DFT results

According to r2SCAN meta-GGA, SrYAu2 (P4/mmm, #123) has a wavelength of the reflectance dip of 480 nm and a R at the reflectance dip of 29 %.
According to r²SCAN+U, Ca3YMn4O12 (Pm) has a ⟨V_Bader⟩(Ca) of 11.0 Å3, a ⟨V_Bader⟩(Y) of 11.8 Å3, a ⟨V_Bader⟩(Mn) of 6.8 Å3 and a ⟨V_Bader⟩(O) of 11.7 Å3.
At the r2SCAN meta-GGA level, Sc(OH)3 (R-3, #148) shows a shear modulus μ of 52 GPa and a Young's modulus E of 127 GPa.
At the r2SCAN meta-GGA level, HfPd6Ga (P4/mmm, #123) shows a resistivity–mean free path product along the worst axis of 22.0 ×10⁻¹⁶ Ω m².
At the r2SCAN meta-GGA level, In (P6_3/mmc, #194) shows a spectral extent of optical hyperbolicity of 0.00 eV and a mean imaginary part of the interband dielectric function from 800 to 2500 nm of 77.
At the r2SCAN meta-GGA level, YAl7N8 (Cm, #8) shows a theoretical band gap Eg of 3.78 eV.
At the r2SCAN meta-GGA level, TiRh3Ga2 (Cmmm) shows an optical dielectric constant (real part, 633 nm) of 13 and an imaginary part of the dielectric function at 633 nm of 18.
According to r²SCAN shifted to the HSE06 gap, BaSn2O3 (Imma, #74) has a theoretical absorption onset energy minus bandgap of 0.18 eV, a photon energy at which the direct absorption coefficient reaches 10 μm⁻¹ of 2.70 eV, a direct contribution to the absorption coefficient at 589 nm of 6.9 per μm and a theoretical maximum power conversion efficiency of a 0.5 μm thick solar cell from direct absorption of 26.9 %.
At the r²SCAN+D3(BJ) level, AgNCO (Cmcm) (-0.8% biaxial strain in the (010) plane) shows a lowest zone-center optical phonon frequency (negative if imaginary) of 19.07 cm⁻¹.
According to r²SCAN+rVV10, P63/mmc NiSb(10-11) on P4mm PbTiO3(100) has a shortest nearest-neighbour distance across the interface of 1.86 Å and a potential step due to the interface dipole of 0.15 eV.
At the r2SCAN meta-GGA level, a (111)-oriented Y6In2N surface (Fm-3m, #225) (terminated by Y3In over N) shows a mean in-plane tensile surface stress of 0.8 N/m.
At the DFT-LDA level, Al2BiSbO8 (Cmmm, #65) (remark: doubtful: the gap is so narrow that the bands may be inverted) shows an electron effective mass of 0.18 m₀.
At the SOGGA11 level, Sn5SSe3Te (I4mm, #107) (+2% uniaxial strain along [001]) shows an elastic strain energy of 4.893 meV/atom and a σ (uniaxial, tension positive) of 3.070 GPa.
At the r²SCAN+rVV10 with HSE06 band edges level, a Sb-on-Ga antisite in GaAlSb2 (I-42d, #122) (in the growth that favours it most) shows an energy of formation for net charge -4 with the electron chemical potential at the VBM of 7.84 eV.
At the r²SCAN+rVV10 level, a-Ge22In14S58Se6 (remark: a learned potential made the glass; this method failed its lab check; its conductivities tend to be low) shows a thermal conductivity at 300 K from Allen-Feldman theory of 0.213 W/m·K and a coefficient of thermal diffusivity at 300 K of 0.149 mm²/s.
At the r²SCAN+rVV10 level, a (110)-oriented Na2Te surface (Fm-3m, #225) (terminated by a half-occupied layer of Na2Te over Na2Te) shows a theoretical surface band gap of 2.39 eV.
According to r2SCAN meta-GGA, a (100) film of LaAu2ZnAl (about 8 Å thick, with Si for the outermost Al) has a DOS near EF (about ±0.2 eV) of 0.501 states/eV per atom.
At the r2SCAN meta-GGA level, CaNi3B2 (P6/mmm) shows a Ni quadrupolar coupling constant CQ (absolute value) of 5.58 MHz, a maximum nickel nuclear quadrupole resonance (NQR) frequency of 2.79 MHz, a Vzz at the B nucleus of -0.50 ×10²¹ V/m², a B-site field-gradient asymmetry parameter of 0.00, a B quadrupolar coupling constant CQ (absolute value) of 0.491 MHz and a maximum boron nuclear quadrupole resonance (NQR) frequency of 0.246 MHz.
According to r2SCAN meta-GGA, a neutral Sn-on-Cd antisite in PbCdSn2Se4 (P2/m, #10) (32-atom cell, from the pure elements) has a defect formation enthalpy ΔHf of 0.34 eV.
According to r²SCAN+rVV10, In2Al3As5 (Pmn21) has a magnetization M of 0.00 μB/atom.
At the r²SCAN shifted to the HSE06 gap level, Sn2(SO4)3 (P-1) shows a refractive index in the long-wavelength limit of 1.72, an ε∞ of 2.97, a refractive index n (λ = 589 nm) of 1.75, an optical anisotropy Δn in the long-wavelength limit of 0.031, a Δn at 589 nm of 0.035 and an Abbe value of 41.
At the MS-B86bl level, Zr6Ge2N (P-31m, #162) shows a DOS near EF (about ±0.2 eV) of 0.763 states/eV per atom.
According to r2SCAN meta-GGA, SrIn2ZrN4 (P-3m1, #164) has an average volume per atom of 15.0 Å3/atom.
At the r2SCAN meta-GGA level, NbWSi (Pnma, #62) shows a nearest-neighbour W–Si distance of 2.48 Å and a nearest-neighbour Nb–Si distance of 2.62 Å.
As measured, unstrained ScSi (Cmcm) has a resistivity of 30 μΩ cm (293 K). At the DFT (PBEsol) level, ScSi (Pnma, #62) (on the lattice of TiSi) shows a room-temperature resistivity of 14.3 micro-ohm cm.
According to r2SCAN meta-GGA, K2NaTlF6 (Fm-3m) has an E_f of -2.65 eV per atom.
At the r2SCAN meta-GGA level, La2PtIn (Cmcm, #63) shows an average volume per atom of 29.5 Å3/atom.
According to r²SCAN+SOC, holes in Ba2ZnF6 (Cmce, #64) (remark: The holes are so heavy that they may hop rather than move in bands, which the calculation assumes) has a thermoelectric power (TEP) at 300 K with doping of 1e+18 per cubic centimetre of 784 μV/K, a thermoelectric power (TEP) at 300 K with doping of 1e+19 per cubic centimetre of 586 μV/K, a thermoelectric power (TEP) at 300 K with doping of 1e+20 per cubic centimetre of 389 μV/K and a thermoelectric power (TEP) at 300 K with doping of 1e+21 per cubic centimetre of 198 μV/K.
According to r2SCAN meta-GGA, GdYRu2Pd2 (Pmma, #51) (2 + 2 superlattice) has a DOS near EF (about ±0.4 eV) of 0.652 states/eV per atom, an electron spin polarization in an energy window around EF of 3.11 % and a maximum local spin moment of 6.861 μB.
According to r²SCAN+U shifted to the HSE06 gap, TlBe2WF8 (R-3, #148) has a refractive index in the long-wavelength limit of 1.59, an ε∞ of 2.51, a refractive index n (λ = 589 nm) of 1.61, an optical anisotropy Δn in the long-wavelength limit of 0.001, a Δn at 589 nm of 0.002 and an Abbe value of 41.
At the r²SCAN+rVV10 with independent particles and HSE06's gap level, Na2MgSnS4 (P2/m, #10) shows a difference in optical absorption threshold between polarizations of 0.42 eV, a high-frequency dielectric constant ε∞ in the independent-particle approximation of 5.39, a theoretical maximum solar cell efficiency for a film 500 nm thick of 16.1 % and an α(589 nm) of 1.15 per μm.
According to r²SCAN+rVV10, KAgCeCl6 (P-31c, #163) has a Vzz at the K nucleus of -0.27 ×10²¹ V/m², a K-site field-gradient asymmetry parameter of 0.00, a K quadrupolar coupling constant CQ (absolute value) of 0.392 MHz, a maximum potassium nuclear quadrupole resonance (NQR) frequency of 0.196 MHz, a Vzz at the Ag nucleus of 0.90 ×10²¹ V/m² and an Ag-site field-gradient asymmetry parameter of 0.00.